DFT results

tetragonal SmTc2Ge2 [I4/mmm] by r²SCAN (remark: 4f moments left out) => total spin moment 2.54 μB per formula unit
monoclinic BiBO3 [Cc] by r²SCAN => total magnetic moment 0.00 μB/formula unit
MnPbO3 [R-3] by SCAN => magnetic moment 0.00 μB/formula unit
cubic SrPbNiWO6 [F-43m] by SCAN (remark: another spin order may be lower) => total spin moment per formula unit 2.0 μB
tetragonal BaTiO3 by r²SCAN => total spin moment 0.00 μB per formula unit
BaCa3Sr2Fe2O12 [P-4] by vdW-DF (remark: doubtful; another spin order may be lower) => magnetic moment per formula unit 8.00 μB
InGeTe2 [R-3m] by r2SCAN+rVV10 => magnetic moment 0.00 μB/formula unit
cubic Co2P [Fm-3m] by GGA-PBE => net magnetic moment 0.00 μB/formula unit